Calculated properties

According to r2SCAN, Li4Mg2GeSi3Te4S8 (P1, No. 1) has a volume of the conventional unit cell of 535.0 Å³ and a number of atoms in the cell of 22.
At the rev-vdW-DF2 level, TiMnTe4 (P-3m1, No. 164) shows a volume of the conventional unit cell (6 atoms) of 154.2 Å³.
At the r²SCAN+U level, Mn2O3F (Cmcm, No. 63) shows a volume of the unit cell (Z = 4) of 239.5 Å³ and a volume per atom of 9.980 Å³.
According to r²SCAN+D3, CeCo3B2 (P6/mmm) has a volume of the conventional unit cell (6 atoms) of 64.98 Å³.
At the non-SCC DFTB (tight binding) level, β-Si3N4 (P63/m) shows a unit-cell volume of 146.5 Å³, a number of atoms in the cell of 14 and a volume per atom of 10.46 Å³.
According to HSE06, BeHgSi2P4 (I-4, No. 82) has a cell volume (Z = 2) of 299.4 Å³ and a volume per atom of 18.72 Å³.
According to vdW-DF-cx, monoclinic copper germanium sulphide has a cell volume V of 436.6 Å³, a number of formula units Z of 4 and a volume per atom of 18.19 Å³.
According to HSE06, Na2TlAsSe4 (I-42m, No. 121) has a unit cell volume (Z = 2) of 475.7 Å³.
At the BEEF-vdW level, cobalt triphosphide (Im-3, No. 204) shows a unit cell volume of 464.3 Å³, a number of atoms in the cell of 32 and a volume per atom of 14.51 Å³.
At the HSE06 level, PdNi8 (I4/mmm, No. 139) (remark: doubtful: the cell isn't fully relaxed) shows a unit cell volume of 214.9 Å³ and a number of atoms in the cell of 18.
According to SevenNet-0 (machine-learned potential), WRu (P-6m2, No. 187) has a conventional cell volume (2 atoms) of 30.24 Å³.
According to r²SCAN+U, BiCoTeO6 (P-31c, No. 163) has a unit-cell volume (Z = 2) of 223.4 Å³.